Simulation summary

With AM05, we obtain for Cu<sub>3</sub>AlRh<sub>2</sub>O<sub>6</sub> (copper aluminum rhodium oxide) in C2/m (remark: doubtful: it includes the strain energy of another functional's geometry) an energy of mixing from CuRhO2 and CuAlO2 in the R-3m structure of 0.481 meV/atom.